| Formula | Space group | Theory | Energy above the hull (EAH) [meV/atom] | Cohesive energy per atom [eV/atom] | Density of states at the Fermi energy [per eV per atom] | Unenhanced Sommerfeld coefficient γ [mJ/(mol K²)] | Density [g/cc] |
|---|---|---|---|---|---|---|---|
| ZnRu2MgY4 | R-3m, rhombohedral | r²SCAN | 61 | 4.31 | 0.57 | 10.80 | 6.22 |